Calculated properties

Task: estimate the r2SCAN result for NaHSeO$_{4}$ (sodium hydrogen selenate) in P2$_{1}$/c (evaluated at temperature T = 300 K).
Answer: lattice thermal conductivity along the a axis within a single 100 nm grain 1.1 W m-1 K-1, lattice thermal conductivity along the b axis within a single 100 nm grain 1.2 W m-1 K-1 and phonon thermal conductivity in the c direction inside one 100 nm grain 0.99 W m-1 K-1

Q: What does r2SCAN give for BaCa(CO3)2 in P21/m (at 300 K)?
A: The lattice thermal conductivity along the a axis within a single 100 nm grain is 1.2 W m-1 K-1.

Task: estimate the r2SCAN result for LaCu2O4 in C2/c (at 300 K).
Answer: lattice thermal conductivity along the a axis within a single 100 nm grain 6.7 W m-1 K-1, lattice thermal conductivity along the b axis within a single 100 nm grain 7.4 W m-1 K-1 and phonon thermal conductivity in the c direction inside one 100 nm grain 6.7 W m-1 K-1

Task: estimate the r2SCAN result for MnO$_{6}$RhSr in P312 (evaluated at temperature T = 600 K).
Answer: lattice thermal conductivity along the a axis within a single 100 nm grain 3.4 W m-1 K-1, lattice thermal conductivity along the b axis within a single 100 nm grain 3.4 W m-1 K-1 and phonon thermal conductivity in the c direction inside one 100 nm grain 1.6 W m-1 K-1

Q: What does r2SCAN+rVV10 give for Cu2CdSiTe2Se2 in Fmm2 (at 600 K)?
A: The lattice thermal conductivity along the a axis within a single 100 nm grain is 1.1 W m-1 K-1, the lattice thermal conductivity along the b axis within a single 100 nm grain is 1.0 W m-1 K-1 and the phonon thermal conductivity in the c direction inside one 100 nm grain is 0.80 W m-1 K-1.

Task: estimate the r2SCAN result for NaInW$_{2}$O$_{8}$ (sodium indium tungstate) in P2/c (evaluated at temperature T = 300 K).
Answer: lattice thermal conductivity along the a axis within a single 100 nm grain 1.4 W m-1 K-1, lattice thermal conductivity along the b axis within a single 100 nm grain 2.1 W m-1 K-1 and phonon thermal conductivity in the c direction inside one 100 nm grain 4.3 W m-1 K-1

Task: estimate the r2SCAN result for LiMgAlH6 in P321 (at 600 K).
Answer: lattice thermal conductivity along the a axis within a single 100 nm grain 3.7 W m-1 K-1, lattice thermal conductivity along the b axis within a single 100 nm grain 3.7 W m-1 K-1 and phonon thermal conductivity in the c direction inside one 100 nm grain 4.2 W m-1 K-1

Q: What does r2SCAN give for ClErO$_{3}$Se in Pnma (evaluated at temperature T = 300 K)?
A: The lattice thermal conductivity along the a axis within a single 100 nm grain is 0.95 W m-1 K-1, the lattice thermal conductivity along the b axis within a single 100 nm grain is 3.0 W m-1 K-1 and the phonon thermal conductivity in the c direction inside one 100 nm grain is 1.6 W m-1 K-1.

Q: What does r2SCAN give for xenotime-type dysprosium arsenate (evaluated at temperature T = 300 K)?
A: The lattice thermal conductivity along the a axis within a single 100 nm grain is 6.3 W m-1 K-1, the lattice thermal conductivity along the b axis within a single 100 nm grain is 6.3 W m-1 K-1 and the phonon thermal conductivity in the c direction inside one 100 nm grain is 7.8 W m-1 K-1.

Task: estimate the r2SCAN result for AlBMg$_{2}$O$_{5}$ in Pbam (evaluated at temperature T = 300 K).
Answer: lattice thermal conductivity along the a axis within a single 100 nm grain 11 W m-1 K-1, lattice thermal conductivity along the b axis within a single 100 nm grain 8.1 W m-1 K-1 and phonon thermal conductivity in the c direction inside one 100 nm grain 22 W m-1 K-1

Task: estimate the r2SCAN result for Ca$_{2}$HfO$_{6}$Zr in P2$_{1}$/c (evaluated at temperature T = 600 K).
Answer: lattice thermal conductivity along the a axis within a single 100 nm grain 2.2 W m-1 K-1, lattice thermal conductivity along the b axis within a single 100 nm grain 2.0 W m-1 K-1 and phonon thermal conductivity in the c direction inside one 100 nm grain 2.3 W m-1 K-1

Q: What does r2SCAN+rVV10 give for β-zirconium nitride chloride (evaluated at temperature T = 300 K)?
A: The lattice thermal conductivity along the a axis within a single 100 nm grain is 13 W m-1 K-1, the lattice thermal conductivity along the b axis within a single 100 nm grain is 13 W m-1 K-1 and the phonon thermal conductivity in the c direction inside one 100 nm grain is 0.84 W m-1 K-1.

Task: estimate the r2SCAN result for Ba$_{3}$O$_{6}$RhSc in R$\bar{3}$c (evaluated at temperature T = 300 K).
Answer: lattice thermal conductivity along the a axis within a single 100 nm grain 2.9 W m-1 K-1, lattice thermal conductivity along the b axis within a single 100 nm grain 2.9 W m-1 K-1 and phonon thermal conductivity in the c direction inside one 100 nm grain 7.0 W m-1 K-1

Q: What does r2SCAN give for Ca$_{4}$S$_{5}$Sn in I4 (evaluated at temperature T = 300 K)?
A: The lattice thermal conductivity along the a axis within a single 100 nm grain is 2.9 W m-1 K-1, the lattice thermal conductivity along the b axis within a single 100 nm grain is 2.9 W m-1 K-1 and the phonon thermal conductivity in the c direction inside one 100 nm grain is 4.0 W m-1 K-1.

Q: What does r2SCAN+U give for Cr$_{3}$FeMn$_{2}$O$_{8}$ in R$\bar{3}$m (evaluated at temperature T = 600 K)?
A: The lattice thermal conductivity along the a axis within a single 100 nm grain is 7.0 W m-1 K-1, the lattice thermal conductivity along the b axis within a single 100 nm grain is 7.0 W m-1 K-1 and the phonon thermal conductivity in the c direction inside one 100 nm grain is 6.5 W m-1 K-1.

Q: What does r2SCAN give for Al$_{2}$As$_{2}$O$_{7}$Sr in R32 (evaluated at temperature T = 300 K)?
A: The lattice thermal conductivity along the a axis within a single 100 nm grain is 3.7 W m-1 K-1, the lattice thermal conductivity along the b axis within a single 100 nm grain is 3.7 W m-1 K-1 and the phonon thermal conductivity in the c direction inside one 100 nm grain is 2.4 W m-1 K-1.

Task: estimate the r2SCAN+rVV10 result for AgAuS2 in C2/m (at 300 K).
Answer: lattice thermal conductivity along the a axis within a single 100 nm grain 1.0 W m-1 K-1, lattice thermal conductivity along the b axis within a single 100 nm grain 5.8 W m-1 K-1 and phonon thermal conductivity in the c direction inside one 100 nm grain 2.9 W m-1 K-1